Simulation summary

Ba2Rh5Ga4 (Fmmm) by r2SCAN => colour CIELAB (L*) 76, colour CIELAB (a*) 2, colour CIELAB (b*) 6, colour CIELAB (C*) 7